When Zr6Co5Cu [Immm] is calculated with r²SCAN, the states at the Fermi level is 0.55 per eV per atom.

We ran r²SCAN on InMgPd2 [Cmcm, no. 63] and found that its states at the Fermi level is 0.35 per eV per atom.

We ran r²SCAN on AgCa4Mg [P4/mmm, no. 123] and found that its states at the Fermi level is 0.91 per eV per atom.

When Bi2IrZr6 [P-62m, no. 189] is calculated with r²SCAN, the states at the Fermi level is 0.60 per eV per atom.

When FrNbTe3 [P63mc] is calculated with r²SCAN+rVV10, the states at the Fermi level is 0.25 per eV per atom.

When As6PdRu [C2/m, no. 12] is calculated with r²SCAN, the states at the Fermi level is 0.026 per eV per atom.

When HfIrPtRh [Pmmm, no. 47] is calculated with r²SCAN, the states at the Fermi level is 0.47 per eV per atom.

When Cs3CaIn2Br9 [P-3m1] is calculated with r²SCAN+rVV10, the states at the Fermi level is 0.016 per eV per atom.

We ran r²SCAN on Ba2Ga5Pd [Cmcm, no. 63] and found that its states at the Fermi level is 0.31 per eV per atom.

We ran r²SCAN+rVV10 on rhombohedral bismuth and found that its states at the Fermi level is 0.075 per eV per atom.

We ran r²SCAN on Ca2FePt2 [Immm, no. 71] and found that its states at the Fermi level is 0.46 per eV per atom.

We ran r²SCAN on Hf6MnPt2 [Amm2] and found that its states at the Fermi level is 0.99 per eV per atom.

When NbRuTaV [P4mm, no. 99] is calculated with r²SCAN, the states at the Fermi level is 0.48 per eV per atom.

We ran r²SCAN on Ni2Y [P6/mmm, no. 191] and found that its states at the Fermi level is 0.35 per eV per atom.

We ran r²SCAN on Ge6HoMn6 [P6/mmm, no. 191] and found that its states at the Fermi level is 0.25 per eV per atom.

When Nb3Sn2Ti3 [Pmm2, no. 25] is calculated with r²SCAN, the states at the Fermi level is 1.10 per eV per atom.

We ran r²SCAN on BaCu2Si2 [I4/mmm] and found that its states at the Fermi level is 0.40 per eV per atom.

When Ga3Rh4Y2Zn [P-4m2, no. 115] is calculated with r²SCAN, the states at the Fermi level is 0.44 per eV per atom.

When AuCa3Sr [P21/m, no. 11] is calculated with r²SCAN, the states at the Fermi level is 0.76 per eV per atom.

When CoTaTe4 [Pmn21] is calculated with r²SCAN+rVV10, the states at the Fermi level is 0.14 per eV per atom.

We ran r²SCAN on AgAlMg14 [P4/mmm, no. 123] and found that its states at the Fermi level is 0.37 per eV per atom.

When LaMg5 [P6/mmm] is calculated with r²SCAN, the states at the Fermi level is 0.52 per eV per atom.

When O6Sr2TaZn [C2/m, no. 12] is calculated with r²SCAN, the states at the Fermi level is 0.34 per eV per atom.

When IrLaZn [Pnma, no. 62] is calculated with r²SCAN, the states at the Fermi level is 0.50 per eV per atom.